Simulation summary

Q: What does r2SCAN0 give for GeMoO₄ (space group I4₁md, no. 109)?
A: The theoretical E_gap is 1.73 eV.

Q: What does HSE06 give for Mn₂CaSrO₆ (space group I-42m, no. 121)?
A: The theoretical E_gap is 2.13 eV.

Q: What does HSE06 give for CaUMo4O16 (space group P2/c)?
A: The theoretical E_gap is 3.91 eV.

Q: What does HSE06 give for Al₂Ag₂SeS₃ (space group C2, no. 5)?
A: The theoretical E_gap is 2.95 eV.

Task: estimate the HSE06 result for FeCd₂Na₃O₆ (space group C2/m, no. 12).
Answer: theoretical E_gap 1.85 eV

Task: estimate the PBEsol0 result for Sn₂S₃Se (space group P-1, no. 2).
Answer: theoretical E_gap 2.19 eV

Q: What does HSE06 give for AlGa₃P₃Sb (space group R3m, no. 160)?
A: The theoretical E_gap is 0.50 eV.

Task: estimate the HSE06 result for ThLa₂PN₅ (space group I4/mcm, no. 140).
Answer: theoretical E_gap 2.13 eV

Q: What does HSE06 give for MgGe(BO3)2 (space group R-3)?
A: The theoretical E_gap is 6.60 eV.

Q: What does MN15 give for Al₂SrTe₄ (space group P4/nbm, no. 125) (-3% biaxial strain in the (110) plane, other dimensions held)?
A: The theoretical E_gap is 3.32 eV.

Q: What does HSE06 give for CuSe2Br (space group P21/c)?
A: The theoretical E_gap is 1.63 eV.

Q: What does r²SCAN give for Ga₂Y₄O₉ (space group P2₁/c, no. 14)?
A: The theoretical E_gap is 4.28 eV.